Calculated properties

## CdBiO2Cl (space group P2_1/m)
r²SCAN+rVV10 results
isochoric heat capacity (50 K): 36.0 J/(mol K)
isochoric heat capacity (100 K): 65.5 J/(mol K)
isochoric heat capacity (200 K): 95.5 J/(mol K)
isochoric heat capacity (298 K): 108.5 J/(mol K)
isochoric heat capacity (600 K): 120.0 J/(mol K)
isochoric heat capacity (1000 K): 123.0 J/(mol K)

## Ga8Rh2Co (space group C2/m)
r2SCAN results
energy above hull: 75 meV/atom
cohesive energy: 3.80 eV/atom
states at Fermi level: 0.35 per eV per atom
unenhanced Sommerfeld coefficient: 9.1 mJ/(mol K²)
density: 8.25 g/cm³

## SnCo2Hf2Sb (space group P-4m2)
r²SCAN, quasi-harmonic to first order, at constant pressure, with the electrons' part, if any results
heat capacity at constant pressure at 300 K by r2SCAN: 147.6 J/(mol K)

## Ti3GeN2 (space group P6_3/mmc), (11-20) in-plane biaxial strain of -2.25%
PBEsol+DMFT results
electronic heat capacity coefficient γ: 7.542 mJ/(mol K²)